First-principles data

formula, symmetry, theory, result, lab value
Mg6PdIn2, P-62m, r²SCAN, rigidity modulus 24.4 GPa; tensile modulus 63.0 GPa; Poisson's ratio ν 0.29; D_calc 4.22 g cm⁻³; bulk modulus (K) 48.9 GPa; A^U 0.56, -
Rb2SnCl6, Fm-3m, r2SCAN+rVV10, rigidity modulus 9.9 GPa; tensile modulus 25.2 GPa; Poisson's ratio ν 0.27; D_calc 3.32 g cm⁻³; bulk modulus (K) 18.2 GPa; A^U 0.52, -
La6Bi2TeSe3, C2/m, r2SCAN+rVV10, rigidity modulus 34.7 GPa; tensile modulus 88.3 GPa; Poisson's ratio ν 0.27; D_calc 7.06 g cm⁻³; bulk modulus (K) 64.6 GPa; A^U 2.2, -
Y3IrC, Cmcm, r²SCAN, rigidity modulus 20 GPa; tensile modulus 57 GPa, -
HfZrAs2Se2, Imm2, r²SCAN, rigidity modulus 69.7 GPa; tensile modulus 170 GPa; Poisson's ratio ν 0.22; D_calc 7.83 g cm⁻³; bulk modulus (K) 100 GPa; A^U 0.36, -
CoNi5, P-62m, r²SCAN, rigidity modulus 89 GPa; tensile modulus 237 GPa, -
ordered W0.5Mo0.5O3, Amm2, r²SCAN, rigidity modulus 60 GPa; tensile modulus 155 GPa, -
CrB-type HfAl, -, r²SCAN, rigidity modulus 81.7 GPa; tensile modulus 201 GPa; Poisson's ratio ν 0.23; D_calc 9.09 g cm⁻³; bulk modulus (K) 124 GPa; A^U 0.58, "density 9.07 g/cm³ (Bf type, powder, X-ray density from cell)"
Pd4AuBi, C2/m, r²SCAN, rigidity modulus 28.5 GPa; tensile modulus 80.3 GPa; Poisson's ratio ν 0.41; D_calc 13.6 g cm⁻³; bulk modulus (K) 148 GPa; A^U 2.0, -
MgZr3Ru2, P4/mmm, r²SCAN, rigidity modulus 64.6 GPa; tensile modulus 165 GPa; Poisson's ratio ν 0.28; D_calc 7.42 g cm⁻³; bulk modulus (K) 120 GPa; A^U 0.44, -
CaSnTeO6, P-31c, r2SCAN+rVV10, rigidity modulus 57 GPa; tensile modulus 146 GPa, -
Ca3SbO6, R-3, r²SCAN, rigidity modulus 38.8 GPa; tensile modulus 104 GPa; Poisson's ratio ν 0.34; D_calc 3.90 g cm⁻³; bulk modulus (K) 106 GPa; A^U 0.20, -
Zn10Ni3O16, C2/m, r2SCAN+U, rigidity modulus 64 GPa; tensile modulus 168 GPa, -
NaDyS2, R-3m, r2SCAN+rVV10, rigidity modulus 36 GPa; tensile modulus 87 GPa, -
Ba2CaRh, Immm, r2SCAN+rVV10, rigidity modulus 9.8 GPa; tensile modulus 24.0 GPa; Poisson's ratio ν 0.23; D_calc 4.16 g cm⁻³; bulk modulus (K) 13.3 GPa; A^U 0.97, -
Ti2Pd3In, P-3m1, r²SCAN, rigidity modulus 33.9 GPa; tensile modulus 94.6 GPa; Poisson's ratio ν 0.40; D_calc 9.00 g cm⁻³; bulk modulus (K) 151 GPa; A^U 2.2, -